First-principles data

DFT (r2SCAN) predicts that the yttrium silicide Y5Si3 (space group #140) has a nearest neighbours (Y–Si) of 2.96 Å.

DFT (r2SCAN) gives HgBeSe2 (space group Pna21) a nearest neighbours (Be–Se) of 2.23 Å and a nearest neighbours (Hg–Se) of 2.66 Å.

DFT (r2SCAN) predicts that the lanthanum palladium silver arsenide La2Pd3AgAs4 (space group #115) has a nearest neighbours (Pd–As) of 2.49 Å, a nearest neighbours (Ag–As) of 2.64 Å and a nearest neighbours (La–As) of 3.32 Å.

DFT (r2SCAN) predicts that the lead europium oxide Pb2Eu2O7 (space group #227) has a nearest neighbours (Pb–O) of 2.16 Å and a nearest neighbours (Eu–O) of 2.33 Å.

DFT (r2SCAN) gives Y3HfNi8 intermetallic (space group #160) a nearest neighbours (Ni–Ni) of 2.45 Å, a nearest neighbours (Y–Ni) of 2.86 Å and a nearest neighbours (Hf–Ni) of 2.88 Å.

DFT (r2SCAN) gives Nb6GaSb (space group Pm-3) a nearest neighbours (Nb–Nb) of 2.60 Å, a nearest neighbours (Nb–Ga) of 2.92 Å and a nearest neighbours (Nb–Sb) of 2.93 Å.

DFT (r2SCAN) predicts that Ca2GaAl3 intermetallic (space group #25) has a nearest neighbours (Ga–Al) of 2.58 Å, a nearest neighbours (Al–Al) of 2.60 Å, a nearest neighbours (Ca–Al) of 3.21 Å and a nearest neighbours (Ca–Ga) of 3.22 Å.

r²SCAN+rVV10 predicts that the lanthanum arsenide La4As3 (space group #220) has a nearest neighbours (La–As) of 3.03 Å.

DFT (r2SCAN) gives Ca4Ag2AuZn intermetallic (space group #166) a nearest neighbours (Ca–Au) of 3.11 Å, a nearest neighbours (Ca–Ag) of 3.12 Å and a nearest neighbours (Ca–Zn) of 3.18 Å.

r²SCAN+rVV10 gives C10H18N2O7 (space group #7) a nearest neighbours (H–O) of 0.98 Å, a nearest neighbours (H–N) of 1.04 Å, a nearest neighbours (C–H) of 1.09 Å and a nearest neighbours (C–O) of 1.22 Å.

r²SCAN+U gives MnS3O9 (space group #9) a nearest neighbours (S–O) of 1.42 Å and a nearest neighbours (Mn–O) of 2.11 Å.

DFT (r2SCAN) gives TaNb2Mn intermetallic (space group #139) a nearest neighbours (Ta–Mn) of 2.68 Å, a nearest neighbours (Nb–Mn) of 2.69 Å and a nearest neighbours (Nb–Nb) of 2.83 Å.